DFT results

Within GGA-PBEsol, Li₄OBr₂ (I4/mmm) is found to have a unit cell volume (14 atoms) of 205.2 Å³.
Sn₃Ge₂SiN₈ (R3m) was studied in r²SCAN, where its unit cell volume (hexagonal axes) equals 471.7 Å³ and its number of formula units Z equals 3.
ZrInAl₂ (I4̄m2) was studied in GGA-PBEsol, where its unit cell volume equals 149.4 Å³ and its number of formula units Z equals 2.
sodium tetrafluoroaluminate (NaAlF₄) (Cmcm) was studied in PBE0, where its unit cell volume equals 288.2 Å³, its number of atoms in the cell equals 24 and its volume per atom equals 12.01 Å³.
Cs₂FeSbS₄ (C2) was studied in r2SCAN+rVV10, where its unit cell volume (32 atoms) equals 1088 Å³.
Within r²SCAN, TcPt (P6̄m2) is found to have a unit cell volume (2 atoms) of 29.22 Å³.
Sc₂Hf₃Fe (P6₃/mmc) was studied in SevenNet-l3i5 (machine-learned potential), where its unit cell volume (12 atoms) equals 255.4 Å³.
Zr₅VC₄ (P3̄m1) was studied in PET-OMat-S (machine-learned potential), where its unit cell volume equals 150.3 Å³ and its number of formula units Z equals 1.
BaCaZn₂In₂ (P3̄m1) was studied in BEEF-vdW, where its unit cell volume equals 172.2 Å³ and its number of formula units Z equals 1.
Within MACE-MPA-0 (machine-learned potential), Al₆O (R3̄m) is found to have a unit cell volume (hexagonal axes) of 909.6 Å³, a number of atoms in the cell of 42 and a volume per atom of 21.66 Å³.
Within r²SCAN, SrSc₂O₂ (Pmmn) is found to have a unit cell volume (Z = 6) of 612.6 Å³.
Gd₂S₂Te (P3̄m1) was studied in PET-OMat-S (machine-learned potential), where its unit cell volume equals 137.5 Å³, its number of formula units Z equals 1 and its volume per atom equals 27.49 Å³.
Ca₃H₂I₄ (I4/mmm) was studied in PET-MAD-S 1.6 (machine-learned potential), where its unit cell volume equals 700.3 Å³ and its number of formula units Z equals 2.
Within GGA-PBEsol, Hg2GeSiAs4 (Aem2) is found to have a unit cell volume (32 atoms) of 794.1 Å³.
Within GGA-PBE, aluminum phosphate (AlPO₄) (P6₃mc) is found to have a unit cell volume (Z = 2) of 215.5 Å³.
titanium dioxide (TiO₂) (P3₁21) was studied in Buckingham (force field), where its unit cell volume equals 192.7 Å³ and its number of atoms in the cell equals 9.